We ran r²SCAN on Y2Te3 (yttrium(III) telluride) [No. 166] and found that its bandgap (r2SCAN, SOC not included) is 1.24 eV.
We ran r²SCAN on Na2Er2B2TeO10 [No. 14] and found that its frequency of the strongest IR mode is 1380 cm^-1, its integrated molar absorption coefficient of the strongest IR band is 2883 km/mol, its total infrared intensity is 12519 km/mol and its highest longitudinal-optic (LO) polar mode frequency is 1468 cm^-1.